DFT results

crystal & space group & system & functional & lattice thermal conductivity in its best direction at 300 K by the Boltzmann equation in HSE06 [W/(m K)] & mean lattice thermal conductivity with one isotope of each element at 300 K by the Boltzmann equation in HSE06 [W/(m K)] & share of the heat-carrying phonons' scattering that is by four-phonon collisions at 300 K by the Boltzmann equation in HSE06 [%] & free path beyond which half of the heat is carried at 300 K by the Boltzmann equation in HSE06 [nm] & lattice thermal conductivity along a at 300 K by the Boltzmann equation in HSE06 [W/(m K)] & lattice thermal conductivity along b at 300 K by the Boltzmann equation in HSE06 [W/(m K)] \\
\hline
Mg2SnTa2O9 & R-3c & temperature: 300 & DFT-HSE06 & 6.54 & 6.42 & 4.9 & 55.3 & 6.54 & 6.54 \\
rhombohedral Zn$_7$O$_6$S & R3 & temperature: 300 & DFT-HSE06 & 22.30 & 23.06 & 7.6 & 182.0 & 21.80 & 21.80 \\